DFT results

orthorhombic Y<sub>2</sub>GeAs (space group Cmcm); r²SCAN; unit-cell volume (16 atoms): 382.2 Å³; volume per atom: 23.89 Å³
trigonal MnCoTe<sub>2</sub> (space group P-3m1); PBEsol (remark: doubtful: it relaxed to a cell whose proportions differ from the given one's by over 8%); unit-cell volume (4 atoms): 73.67 Å³
tetragonal SbOCl (space group P4/nmm); r2SCAN+rVV10; unit-cell volume: 106.1 Å³; number of formula units Z: 2
cubic SnHg<sub>3</sub>S<sub>4</sub> (space group P-43m); rev-vdW-DF2; unit-cell volume (Z = 1): 224.8 Å³
tetragonal InAgTe<sub>2</sub> (space group P-42<sub>1</sub>m); MACE-MPA-0 (machine-learned potential); unit-cell volume (Z = 2): 237.4 Å³; volume per atom: 29.67 Å³
Ti2CoPt2Si4 (space group P-3m1); r2SCAN+rVV10; unit-cell volume (9 atoms): 139.1 Å³
spinel MgCr<sub>2</sub>O<sub>4</sub>; SevenNet-0 (machine-learned potential) (remark: not the ground state); unit-cell volume: 610.3 Å³; number of atoms in the cell: 56
tetragonal MgAt<sub>2</sub> (space group P4<sub>2</sub>/nmc); r2SCAN+D4+SOC; unit-cell volume (6 atoms): 266.2 Å³
orthorhombic MoO<sub>3</sub>·H<sub>2</sub>O (space group Ama2); r2SCAN+D4; unit-cell volume: 305.8 Å³; number of formula units Z: 4; volume per atom: 10.92 Å³
rhombohedral Ag<sub>3</sub>I<sub>5</sub> (space group R-3m); r2SCAN+rVV10; unit-cell volume (hexagonal axes): 795.6 Å³; number of atoms in the cell: 24
La2Rh3Au (space group R-3m); mBEEF; unit-cell volume (hexagonal axes, Z = 3): 341.8 Å³; volume per atom: 18.99 Å³
cubic Ba(BrO<sub>3</sub>)<sub>2</sub> (space group Pa-3); r2SCAN+rVV10; unit-cell volume (Z = 4): 633.2 Å³; volume per atom: 17.59 Å³
monoclinic WMo<sub>2</sub>VS<sub>8</sub> (space group Cm); PBE+D3(BJ); unit-cell volume (24 atoms): 408.8 Å³
NaTl-type LiCd (space group Fd-3m); r²SCAN; unit-cell volume: 297.0 Å³; number of atoms in the cell: 16
Ta3Nb (space group Fm-3m); PBEsol; unit-cell volume: 282.1 Å³; number of formula units Z: 4
Al2Se2S (space group Cm); HSE06+D3(BJ); unit-cell volume: 414.2 Å³; number of atoms in the cell: 20
SnGe3Te4 (space group R3m); PBEsol; unit-cell volume (hexagonal axes, 24 atoms): 664.1 Å³; volume per atom: 27.67 Å³
monoclinic Ta<sub>3</sub>NbC<sub>4</sub> (space group P2/m); PBE; unit-cell volume (8 atoms): 89.92 Å³
PtP2O6F2 (space group P-3); r2SCAN+rVV10; unit-cell volume: 135.3 Å³; number of formula units Z: 1
rhombohedral Ga<sub>7</sub>N<sub>2</sub>As<sub>5</sub> (space group R3m); SevenNet-l3i5 (machine-learned potential); unit-cell volume (hexagonal axes): 841.2 Å³; number of atoms in the cell: 42
orthorhombic AlGa<sub>2</sub>P<sub>2</sub>As (space group Imm2); GFN1-xTB (tight binding); unit-cell volume (12 atoms): 268.1 Å³; volume per atom: 22.35 Å³
orthorhombic Ti<sub>3</sub>RuCN<sub>3</sub> (space group Pmm2); GFN1-xTB (tight binding); unit-cell volume (8 atoms): 73.87 Å³
hexagonal LiCaP (space group P6<sub>3</sub>/mmc); r2SCAN+rVV10; unit-cell volume (Z = 2): 114.3 Å³
monoclinic Ca<sub>2</sub>Si<sub>2</sub>AsP<sub>2</sub>Br<sub>3</sub> (space group Cm); MACE-MPA-0 (machine-learned potential); unit-cell volume (Z = 2): 544.5 Å³; volume per atom: 27.22 Å³
tetragonal NiAu<sub>4</sub>Cu<sub>2</sub> (space group I4/mmm); PBEsol; unit-cell volume: 216.2 Å³; number of atoms in the cell: 14
B3PAsSb (space group Cm); r²SCAN; unit-cell volume (Z = 2): 171.4 Å³
rhombohedral Ta<sub>5</sub>Mo<sub>2</sub> (space group R-3m); EAM (force field); unit-cell volume (hexagonal axes): 362.6 Å³; number of atoms in the cell: 21
rhombohedral KPrS<sub>2</sub> (space group R-3m); SevenNet-l3i5 (machine-learned potential); unit-cell volume (hexagonal axes, 12 atoms): 344.8 Å³
trigonal Pt<sub>5</sub>Ni<sub>2</sub>Si<sub>2</sub>Ge<sub>2</sub> (space group P3m1); PET-OMat-S (machine-learned potential); unit-cell volume (Z = 1): 171.0 Å³; volume per atom: 15.54 Å³
tetragonal In<sub>2</sub>GaAs<sub>3</sub> (space group I-4m2); PET-OMat-S (machine-learned potential); unit-cell volume: 331.9 Å³; number of atoms in the cell: 12
AgSbTeO6 (space group Imma); r2SCANh; unit-cell volume: 522.4 Å³; number of atoms in the cell: 36
rhombohedral In<sub>3</sub>Ga<sub>2</sub>Al<sub>2</sub>As<sub>7</sub> (space group R3m); PBEsol; unit-cell volume (hexagonal axes): 1051 Å³; number of atoms in the cell: 42